Simulation summary

Q: What does r2SCAN+rVV10 give for cubic GaAs (110) with a tetragonal Zr5Te4 (110) overlayer (remark: this method failed a lab check: work of separation)?
A: The ideal work of separation is 0.65 J/m².